Calculated properties

MgBe7Ge8As4P12 (space group P1) by r²SCANh => magnetic moment 0.00 μB per formula unit
AgCuCdSiSe4 (space group I-4) by DFT-r2SCAN => total spin moment per formula unit 0.00 μB
CdNi2TeO6 (space group R3) by r²SCAN+U => net magnetic moment 0.00 μB/formula unit
Fe2Pd3Ni3 (space group Pmmm) by PBEsol+SOC => magnetic moment 9.19 μB per formula unit
KPd3Pb2 (space group P6/mmm) by DFT-r2SCAN => net moment 0.00 μB/formula unit
KC8Cl (space group P3m1) by r²SCAN+rVV10 => magnetic moment 0.00 μB/formula unit
LiFeO2 (space group P2/c) by DFT-PBEsol => magnetic moment per formula unit 0.00 μB
CaLu2HfO6 (space group P2_1) by DFT-r2SCAN => total magnetic moment 0.00 μB/formula unit
Cd2SnAs2 (space group P-3m1) by r²SCAN+rVV10 => total magnetic moment 0.00 μB per formula unit
Li7Sn3Te3I7 (space group P4/mmm) by r²SCAN+rVV10 => total magnetic moment per formula unit 0.00 μB
MoCr2Ir5 (space group Fmm2) by DFT-r2SCAN => magnetic moment per formula unit 0.00 μB
SrMn2As2 (space group P-3m1) by r²SCAN+D4 (remark: in its own antiferromagnetic order) => total magnetic moment 0.00 μB per formula unit
Al2V4O9 (space group P-3c1) by DFT-r2SCAN (remark: the magnetic order is undecided) => magnetic moment 0.00 μB/formula unit
CrAl3C3 (space group P63/mmc) by DFT-r2SCAN => total spin moment 0.00 μB per formula unit
VAs (space group P6_3/mmc) by r²SCAN+rVV10 => total magnetic moment 0.00 μB per formula unit
AgIn3Sb2Te2 (space group P-4m2) by r²SCAN+rVV10 => magnetic moment 0.00 μB/formula unit
Zr3Si7C7N3 (space group P3m1) by DFT-PBE => total magnetic moment 0.00 μB/formula unit
Ba8Sr7TcO2(O2)15 (space group P1) by DFT-r2SCAN (remark: the magnetic order is undecided) => total magnetic moment 3.00 μB per formula unit
paralaurionite (Pb(OH)Cl) by r²SCAN+rVV10 => net moment per formula unit 0.00 μB
Na2BeGe3 (space group Pmma) by r²SCAN+rVV10 => total spin moment 0.00 μB/formula unit
NbN2 (space group Immm) by DFT-r2SCAN => magnetic moment 0.00 μB/formula unit
NaTmO2 (space group R-3m) by DFT-r2SCAN (remark: 4f moments left out) => net magnetic moment 0.00 μB/formula unit
BaLa2Sc2O7 (space group P4_2/mnm) by DFT-r2SCAN => total magnetic moment 0.00 μB per formula unit
CrCo4Ga3 (space group P4/mmm) by TASK (remark: other calculations of this phase find no net moment) => total spin moment 4.18 μB per formula unit
MgB7 (space group Imma) by DFT-PBEsol => magnetic moment 0.00 μB/formula unit
Fe9Ti7O24 (space group P1) by r²SCAN+U => magnetic moment 28.0 μB per formula unit
Y3Mn2Si3 (space group Cmcm) by DFT-PBE => total magnetic moment per formula unit 0.00 μB
Ca3Al2O6 (space group I4/mmm) by DFT-r2SCAN => total magnetic moment 0.00 μB per formula unit
Nb3SeS3 (space group P6_3/m) by r²SCAN+D4 => net moment 0.00 μB/formula unit
Fr2OsBrClF4 (space group Fmm2) by DFT-r2SCAN => total spin moment 0.00 μB per formula unit
CeScSi-type TbTiGe by DFT-r2SCAN (remark: 4f moments left out) => net moment per formula unit 1.9 μB
Al4Ge3 (space group Imm2) by DFT-r2SCAN => total magnetic moment 0.00 μB per formula unit